DFT results

We ran r2SCAN+rVV10 on Cs3AgSe2 (space group R-3c) and found that its unit cell volume (hexagonal axes) is 1570 Å³ and its number of formula units Z is 6. We ran r2SCAN on TaLiS2 (space group P63/mmc) and found that its unit cell volume (Z = 2) is 149.7 Å³ and its volume per atom is 18.71 Å³.